DFT results

Compound, Symmetry, Case, Method, Remark, Result
CaMgGe, "Pnma, #62", H_{i} center, DD-RSH-CAM, -, (0/−) defect level above the top of the valence band 0.00 eV; (0/−) defect level below the bottom of the conduction band 0.19 eV
TbIr2Ge2, "P4/nmm, #129", -, r²SCAN, -, "real permittivity ε′ at 633 nm -1.1; optical dielectric constant (imaginary part, 633 nm) 16"
B3N2P, "I-4m2, #119", at 20 GPa, GGA-PBEsol, without LO-TO splitting, highest optical phonon frequency at Γ 1099 cm⁻¹
Tl2Ag2TeS4, C2/m, -, r²SCAN, -, Tl 6s orbital occupancy per atom 1.9; band center ε_6s − E_VBM of occupied Tl states -4.60 eV; Tl 6p orbital occupancy per atom 1.0; Ag 4d orbital occupancy per atom 9.8; band center ε_4d − E_VBM of occupied Ag states -3.54 eV; Te 5s orbital occupancy per atom 2.0
Sr(VO)2(PO4)2, "Fdd2, #43", -, r²SCAN+U and HSE06, signs depend on the cell's orientation, e15 component of the piezoelectric stress tensor -0.53 C/m2; e24 component of the piezoelectric stress tensor -0.09 C/m2; e31 component of the piezoelectric stress tensor -0.69 C/m2; e32 component of the piezoelectric stress tensor 0.01 C/m2; e33 component of the piezoelectric stress tensor -0.38 C/m2
La3Pd4In2, "C2/m, #12", -, r²SCAN, -, mean atomic volume 23.9 Å3/atom
TaRhGe, "P-6m2, #187", -, r²SCAN, -, ⟨ε2^inter⟩ (800–2500 nm) 30
Cr(110) on MgF2(100) (rutile structure), -, -, r²SCAN+rVV10 with HSE06 band edges, -, Schottky barrier Φn 2.85 eV
YScPd2Al4, Amm2, -, r²SCAN, -, main component Vzz of the EFG tensor at Y 6.10 ×10²¹ V/m²; EFG asymmetry parameter η at the Y site 0.89; main component Vzz of the EFG tensor at Sc -2.51 ×10²¹ V/m²; EFG asymmetry parameter η at the Sc site 0.72; Sc quadrupolar coupling magnitude 13.4 MHz; max. NQR freq. (Sc) 2.71 MHz
HfAuAl, F-43m, -, r²SCAN, -, ΔEf -0.62 eV atom⁻¹
YSc2InN, "P4/mmm, #123", uniaxially strained by -0.75% along [110], DFT-LDA, -, lowest zone-center optical phonon frequency (negative if imaginary) 113.2 cm⁻¹
Ag3Sb, "Pmmn, #59", -, r²SCAN, -, DOS at the Fermi level 0.20 per eV per atom
YNb3S6, "P63/mcm, #193", -, r²SCAN, -, band-gap shift per unit pressure 5.6 meV/GPa; calculated volume deformation potential of the band gap aV -0.51 eV; calculated dE_g^dir/d ln V -1.48 eV; bulk modulus (K) 91.4 GPa
Mg2Ag6B, Fm-3m, -, HSE, -, lowest zone-center optical phonon frequency (negative if imaginary) 61.92 cm⁻¹
In2Ge2O7, Fd-3m, -, Boltzmann equation in r²SCAN, -, "r2SCAN BTE coherent share of κ_lat at 300 K 34.21 %; ratio of κL in the most conductive direction to that in the least conductive at 300 K (Boltzmann transport, r²SCAN) 1.00; lowest principal lattice thermal conductivity at 300 K from the phonon Boltzmann equation with r2SCAN force constants 2.66 W/mK; average phonon linewidth-to-frequency ratio at 300 K from the Boltzmann transport equation with r2SCAN 5.81 %; Tr(κL)/3 (r2SCAN, T = 300 K) 2.66 W/mK"
D022 TiAl3, I4/mmm, dilute La solute, r²SCAN, it replaces Ti; with a chemical potential of -1.72 eV for the replaced atom, E_sol relative to the pure solute element 1.18 eV
delafossite YCuO2, "R-3m, #166", -, GGA-PBEsol, -, ΔEf -2.41 eV atom⁻¹
Hg3BeS4, I-42m, -, "r²SCAN with independent particles and HSE06's gap, where absorption reaches 1 per μm", -, photon energy at which the absorption coefficient reaches 1 μm⁻¹ 1.42 eV
MgHgS2, "P3m1, #156", "+2.25% strain along the [1-100] axis, no transverse cell relaxation", r²SCAN, -, E(ε) − E(0) 3.176 meV atom⁻¹; longitudinal stress in uniaxial tension (+) or compression (−) 1.841 GPa
HfPo, "P63/mmc, #194", -, r²SCAN, -, Hf 5d orbital occupancy per atom 3.3; centre of gravity of the occupied Hf 5d states with respect to the Fermi energy -2.63 eV; Po 6p orbital occupancy per atom 4.2; centre of gravity of the occupied Po 6p states with respect to the Fermi energy -4.66 eV
NbRhPd2, I4/mmm, -, r²SCAN, -, calculated bandgap 0.00 eV
Sr2TbAlSe5, "Cmc21, #36", "Co_{Al} center, at the allowed chemical potentials that minimize its formation energy", r²SCAN+rVV10 with HSE06 band edges, -, formation energy in the +2 charge state with the Fermi level at the valence band maximum 0.89 eV; formation energy in the +1 charge state with the Fermi level at the valence band maximum 0.60 eV; formation energy in the 0 charge state with the Fermi level at the valence band maximum 0.75 eV; formation energy in the -1 charge state with the Fermi level at the valence band maximum 1.51 eV; formation energy in the -2 charge state with the Fermi level at the valence band maximum 3.88 eV
Ti2SnPtS8, "P3m1, #156", -, r²SCAN, doubtful: it includes the strain energy of another functional's geometry, ΔEf -0.97 eV atom⁻¹
Hf3In, P63/mmc, -, DFT-LDA, -, DOS within ~0.4 eV of EF 0.837 states/eV per atom